DFT results

Ti2AlC(0001) (P63/mmc) covered by NbC(100) (Fm-3m)
functional: r2SCAN+rVV10
work of separation: 4.05 J/m²
shortest distance across: 2.23 Å
contact potential: -1.13 eV

F-43m BN(100) on I41/a CaMoO4(001)
functional: r2SCAN+rVV10
work of separation: 2.64 J/m²
shortest distance across: 1.56 Å
interface dipole: 3.27 eV

Pd20Te7(11-20) (R-3) covered by TaAs(103) (I41md)
functional: r2SCAN+rVV10
work of separation: 1.95 J/m²
shortest distance across: 2.45 Å
contact potential: -0.0608 eV

Nb2O5(100) (C2/c) covered by BaMg2P2(0001) (P-3m1)
functional: r2SCAN+rVV10
work of separation: 1.21 J/m²
shortest distance across: 1.94 Å
interface dipole: -1.40 eV

P63mc MoN(10-10) on P4/mbm V3B2(100)
functional: r2SCAN+rVV10
work of separation: 5.62 J/m²
shortest distance across: 1.55 Å
contact potential: 0.66 eV

CuInSe2(110) (I-42d) covered by Cs2PtCl6(110) (Fm-3m)
functional: r2SCAN+rVV10
work of separation: 0.196 J/m²
shortest distance across: 2.45 Å
interface dipole: 0.216 eV

ZnO(10-10) (P63mc) covered by TbVO4(110) (I41/amd)
functional: r2SCAN+rVV10
work of separation: 0.876 J/m²
shortest distance across: 1.97 Å
interface dipole: 0.166 eV

I-42m Zr3GeO8(001) on Fm-3m CaO(100)
functional: r2SCAN+rVV10
work of separation: 0.96 J/m²
shortest distance across: 2.38 Å
interface dipole: 0.79 eV

W(110)/BaO-terminated BaZrO3(001) interface
functional: r2SCAN+rVV10
remark: the interface didn't stay intact; this method failed a lab check: a work of adhesion's change between two substrates
work of separation: 1.03 J/m²
work of adhesion (at most twice the metal's surface energy): 1.03 J/m²
contact angle: 137 degrees

Fd-3m LaRu2(111) on P-3m1 TiS2(0001)
functional: r2SCAN+rVV10
remark: this method failed a lab check: work of separation
work of separation: 2.09 J/m²

W(110)/Nb2C(01−11) interface
functional: r2SCAN+rVV10
work of separation: 4.87 J/m²
work of adhesion (at most twice the metal's surface energy): 4.87 J/m²
contact angle: 75.8 degrees
spacing: 1.84 Å

GeAsSe(001) (Pnna) covered by MgI2(0001) (P-3m1)
functional: r2SCAN+rVV10
work of separation: 0.196 J/m²
shortest distance across: 3.76 Å
interface dipole: -0.0959 eV

TiN(001) on CaF2(111) (fluorite structure)
functional: r2SCAN+rVV10
remark: this method failed a lab check: a work of adhesion's change between two substrates
work of separation: 0.46 J/m²
work of adhesion (at most twice the metal's surface energy): 0.46 J/m²
contact angle: 138 degrees

SnO2(100) (P42/mnm) covered by CuS2(110) (Pa-3)
functional: r2SCAN+rVV10
remark: this method failed a lab check: work of separation
work of separation: 0.74 J/m²

ZrO2(110) (Fm-3m) covered by InGaP2(100) (P-4m2) [zincblende (110)]
functional: r2SCAN+rVV10
work of separation: 0.92 J/m²
shortest distance across: 1.82 Å
interface dipole: 2.53 eV

MoTe2(0001) (P63/mmc) covered by TcP3(100) (Pnma)
functional: r2SCAN+rVV10
work of separation: 0.472 J/m²
shortest distance across: 3.14 Å
interface dipole: 0.435 eV

PbI2(0001) (P63mc) [4H polytype] covered by BaTe3(101) (P-421m)
functional: r2SCAN+rVV10
work of separation: 0.254 J/m²
shortest distance across: 3.24 Å
interface dipole: -0.493 eV

GeS(100) (Pnma) covered by Al4C3(0001) (R-3m)
functional: r2SCAN+rVV10
work of separation: 0.475 J/m²
shortest distance across: 2.83 Å
interface dipole: -0.0875 eV

R-3 MnTiO3(10-14) on F-43m InP(110)
functional: r2SCAN+rVV10
work of separation: 0.704 J/m²
shortest distance across: 2.15 Å
interface dipole: -0.108 eV

CuAu(101) on NaF(001) (rock salt structure)
functional: r2SCAN+rVV10
remark: this method failed a lab check: a work of adhesion's change between two substrates
work of separation: 0.39 J/m²
work of adhesion (at most twice the metal's surface energy): 0.39 J/m²
contact angle: 136 degrees

PdGa(100) (P213) covered by Nb3Se4(10-10) (P63/m)
functional: r2SCAN+rVV10
work of separation: 1.35 J/m²
shortest distance across: 2.61 Å
contact potential: -0.90 eV

Fm-3m GeTe(100) on F-43m GaAs(110)
functional: r2SCAN+rVV10
work of separation: 0.67 J/m²
shortest distance across: 2.52 Å
interface dipole: -0.86 eV

YAlO3(001) (Pnma) covered by Sc2Se3(001) (Fddd)
functional: r2SCAN+rVV10
work of separation: 1.45 J/m²
shortest distance across: 2.10 Å
interface dipole: 1.10 eV

ErNiSb(100) (F-43m) covered by NaF(100) (Fm-3m)
functional: r2SCAN+rVV10
work of separation: 0.483 J/m²
shortest distance across: 2.41 Å
interface dipole: -2.56 eV

Ru(0001) on SiO2(0001) (quartz structure)
functional: r2SCAN+rVV10
remark: this method failed a lab check: a work of adhesion's change between two substrates
work of separation: 0.340 J/m²
work of adhesion (at most twice the metal's surface energy): 0.338 J/m²
contact angle: 154 degrees

Si2CN4(100) (Aea2) covered by MgTe2(100) (Pa-3)
functional: r2SCAN+rVV10
work of separation: 0.589 J/m²
shortest distance across: 2.16 Å
interface dipole: -0.405 eV

K2MgH4(001) (I4/mmm) covered by PdGe(011) (Pnma)
functional: r2SCAN+rVV10
remark: this method failed a lab check: work of separation
work of separation: 0.55 J/m²

Pnma CaTiO3(010) on I41/a SrWO4(001)
functional: r2SCAN+rVV10
work of separation: 1.37 J/m²
shortest distance across: 2.18 Å
interface dipole: 0.897 eV

BN(0001) (P63/mmc) covered by ScNiBi(110) (F-43m)
functional: r2SCAN+rVV10
work of separation: 0.34 J/m²
shortest distance across: 3.50 Å
interface dipole: 0.59 eV

CaMg2Sb2(10-11) (P-3m1) covered by PbO(100) (Pbcm)
functional: r2SCAN+rVV10
work of separation: 0.361 J/m²
shortest distance across: 2.08 Å
interface dipole: -0.476 eV

HfO2(100) (P42/nmc) covered by ZnTe(110) (F-43m)
functional: r2SCAN+rVV10
work of separation: 0.62 J/m²
shortest distance across: 1.96 Å
interface dipole: 1.09 eV

Cu(001)/ReB2(11−20) interface
functional: r2SCAN+rVV10
work of separation: 4.07 J/m²
work of adhesion (at most twice the metal's surface energy): 4.04 J/m²
contact angle: 0 degrees
spacing: 1.76 Å